crystal  symmetry  case  functional  remark  result  expt.
GeSiO4  No. 20  -  GLLB-SC  -  theoretical bandgap energy 7.7 eV  -
calcite-type GaBO3  -  -  r2SCAN  -  closest B–O contact distance 1.38 Å; closest Ga–O contact distance 1.99 Å  -
2H-WS2  -  N(S)-Ta(W)  r2SCAN  -  (0/1−) CTL above the VBM 0.17 eV; (1−/2−) CTL above the VBM 0.62 eV  -
glassy silicon yttrium boron oxide (Y/(Si+Y+B) = 0.08, B/(Si+Y+B) = 0.05)  -  -  r2SCAN with HSE06's shift  a learned potential made the glass  theoretical optical gap E_opt from Tauc extrapolation 7.031 eV; n(633 nm) 1.519  -
Mg2HfRh3  No. 164  -  r2SCAN  -  bulk modulus B 153 GPa  -
HgZnTe2  No. 33  -  r2SCAN+rVV10  -  energy of the nonpolar reference structure relative to the polar phase 192 meV atom⁻¹  -
Pb5Ti5O14  No. 1  -  r2SCAN+U  -  shear modulus 32.6 GPa; elastic modulus 82.5 GPa; Poisson's ratio (μ) 0.27; mass density 7.41 g cm⁻³; hydrostatic bulk modulus 24.1 GPa; universal anisotropic index 11  -
Be6S5O  P31m  +0.8% biaxial strain in the (0001) plane  PBEsol+D3(BJ)  -  minimum optical phonon frequency ω_min at the Γ point (imaginary modes negative) 170.2 1/cm; mean electronic dielectric constant ε∞ 5.366; isotropically averaged refractive index n(λ → ∞) 2.316; birefringence Δn (ne − no) 0.023  -
ThCo2As2  P4/nmm  -  r2SCAN  -  logarithmic derivative of the magnetic moment with respect to volume 2.05; hydrostatic bulk modulus 157 GPa  -
Ta4NbRu5  No. 123  -  r2SCAN  -  orbital-resolved DOS at EF for Ta 5d (eV⁻¹ per Ta atom) 0.74; orbital-resolved DOS at EF for Nb 4d (eV⁻¹ per Nb atom) 0.92; orbital-resolved DOS at EF for Ru 4d (eV⁻¹ per Ru atom) 0.57  -
Ti2AuB2  No. 65  -  r2SCAN  -  plasma frequency 4.11 eV; rms Fermi velocity ⟨v_F²⟩^(1/2) 4.72 ×10⁵ m/s; ρ·λ 14.5 ×10⁻¹⁶ Ω m²; lowest Drude plasma frequency 3.69 eV; maximum plasma energy ħω_p 4.64 eV; best-axis ρλ 11.7 ×10⁻¹⁶ Ω m²  -
LiO2  No. 205  -  r2SCAN  -  lattice constant a 4.771 Å; mass density 2.382 g cm⁻³; mean NN distance 1.585 Å; shortest O nearest-neighbour distance 1.342 Å; longest O bond length in the first coordination shell 1.342 Å  -
Sc5IrAg4  No. 123  -  r2SCAN  -  bulk modulus B 100 GPa  -
SiO2  I-43m  (100) surface, ending in half a plane of O over O, from the bulk band edges  r2SCAN  -  surface electron affinity (EA) 3.5 eV  SiO2 (amorphous): surface electron affinity = 0.9 eV (300 K, approximate)
BaAu2SiSe4  I222  -  HSE06  -  high-frequency dielectric constant 6.45; refractive index (RI) 2.54; birefringence Δn 0.265; sub-bandgap reflectance 0.189; electronic polarizability volume 33.2 Å³ per formula unit  -
Sm2O2(CN2)  No. 164  Cl(O)  r2SCAN with HSE06 band edges  further charges may be stable  zero-phonon energy for hole capture at a centre of charge 0 4.33 eV; E_rel (h⁺ capture at q = 0) 0.83 eV; average phonon energy ⟨ħω⟩ for hole trapping at a defect of charge 0 56 meV; Huang–Rhys factor S (lower bound, hole capture, q = 0) 14.9; classical activation energy for non-radiative capture of a hole by the defect with charge 0 3.69 eV; luminescence peak if a centre of charge 0 captures a hole radiatively 3.50 eV  -